DFT results

Sn3O4 (P42/mbc, no. 135), temperature: 900, bands: hse06, carriers: holes, doping: 19 by phonons at Γ and the response to a field (r2SCAN) -> static permittivity, as AMSET was given it 13.1, polar phonon's effective energy 52 meV
(131) CaSnO3 surface (C2/m, no. 12) by r²SCAN -> surface energy 0.72 J/m²
BaPd2InGe (P4/nmm, no. 129) by r²SCAN -> shear modulus 19.1 GPa, Young's modulus 53.0 GPa, Poisson ratio 0.38, density 7.90 g/cm³, hydrostatic bulk modulus 76.5 GPa, universal anisotropy index 1.6
PtCrHfO6 (P42nm, no. 102) by r²SCAN -> formation energy -2.12 eV per atom